Simulation summary

formula; space group; functional; result
inverse spinel CoGa2O4; Imma, orthorhombic; r2SCAN+U; average electron effective mass 0.28 m_0
GeSeTe; P2/m, monoclinic; r2SCAN+rVV10; E_f -0.1 eV/atom